Simulation summary

At the r2SCAN+rVV10 level, C8H14CdCl2N6O2 (P-1) shows an effective mass of holes at 7° to the a-axis of 6.9 m₀ and a mh* (9° from b*) of 34 m₀.
At the DFT-r2SCAN level, the (001) surface of Ir2GeSiP2 (Pm) (remark: may be polar) shows a γ_surf of 1.71 J/m².